orthorhombic bismuth chromite
functional: r2SCAN meta-GGA
total spin moment: 0.00 μB per formula unit

ScCo4P2 (P42/mnm)
functional: r2SCAN meta-GGA
total magnetic moment: 0.00 μB/formula unit

Fe4Pd4Ni (I4/mmm)
functional: r²SCAN+rVV10
remark: another spin order may be lower
net moment per formula unit: 14.51 μB

promethium bromide (P63/mmc)
functional: r²SCAN+rVV10
remark: 4f moments left out
magnetic moment: 0.00 μB per formula unit

SrAg2Au (I4/mmm)
functional: DFT (PBEsol)
total magnetic moment: 0.00 μB per formula unit

BeSi2B2 (Pnma)
functional: r2SCAN meta-GGA
magnetic moment per formula unit: 0.00 μB

Mg2Zn16P6Se9 (C222)
functional: r²SCAN+rVV10
net moment: 0.00 μB/formula unit

Co2FeIn (Immm)
functional: r2SCAN meta-GGA
remark: another spin order may be lower
net moment: 5.52 μB/formula unit

SrPb4Se5 (I4/mmm)
functional: r²SCAN+rVV10
net moment: 0.00 μB/formula unit

MoRh3Co2 (P-6m2)
functional: HLE17
remark: another spin order may be lower
magnetic moment per formula unit: 4.84 μB

Fe5Ge (Cmmm)
functional: TM
net magnetisation: 11.85 μB per formula unit

Tl4BaSe7 (Pmn21)
functional: r²SCAN+rVV10
magnetic moment per formula unit: 0.00 μB

ZrTiC (C2/m)
functional: r2SCAN meta-GGA
total magnetic moment per formula unit: 0.00 μB

NaLiCrF5 (P-1)
functional: PBE+U
remark: another spin order may be lower
net moment: 3.00 μB/formula unit

Li2Cu4FeO4 (P42/nmc)
functional: PBE+U
remark: another spin order may be lower
magnetic moment: 4.00 μB per formula unit

BaEuH2Cl2 (Imma)
functional: r2SCAN meta-GGA
remark: another spin order may be lower
magnetic moment: 7.00 μB/formula unit